DFT results

Task: estimate the r²SCAN+rVV10 result for Zn2SrSb2 (Amm2, orthorhombic).
Answer: volume of the unit cell 272.4 Å³ and number of formula units Z 2

Q: What does SCAN give for LaOCl (lanthanum oxide chloride) (P4/nmm, tetragonal)?
A: The volume of the unit cell (Z = 2) is 116.8 Å³.

Q: What does r²SCAN+rVV10 give for GdTeCl (Pmmn)?
A: The unit cell volume is 202.2 Å³ and the number of formula units Z is 2.

Task: estimate the SCAN result for MgYCu2 (Fm-3m).
Answer: cell volume V (Z = 4) 287.1 Å³

Task: estimate the HSE06+D3 result for ordered Cd0.5Zn0.5Te0.5Se0.5 (R3m, rhombohedral).
Answer: volume of the unit cell (hexagonal axes) 331.1 Å³ and number of atoms in the cell 12

Q: What does PBE+U give for CsNiO2 (Cmce)?
A: The unit cell volume (Z = 8) is 635.5 Å³.

Q: What does DFT (PBEsol) give for Rb2Li2ZrTe4 (C222)?
A: The unit-cell volume (Z = 2) is 621.3 Å³.

Task: estimate the BEEF-vdW result for GaVCu2O4 (P-6m2, hexagonal).
Answer: unit cell volume 184.5 Å³, number of atoms in the cell 16 and volume per atom 11.53 Å³

Q: What does r2SCAN meta-GGA give for Ta3Nb3C4 (P3m1)?
A: The volume of the unit cell is 133.5 Å³ and the number of atoms in the cell is 10.

Task: estimate the DFT (PBEsol) result for Cs2TlAlCl6 (Fm-3m).
Answer: volume of the unit cell 1208 Å³ and number of formula units Z 4

Task: estimate the r2SCAN meta-GGA result for Ga3AuO6 (P21/m, monoclinic).
Answer: unit cell volume (Z = 8) 926.4 Å³ and volume per atom 11.58 Å³

Q: What does r2SCAN meta-GGA give for SnMnCo2 (Fm-3m, cubic)?
A: The volume of the conventional unit cell is 210.7 Å³ and the number of atoms in the cell is 16.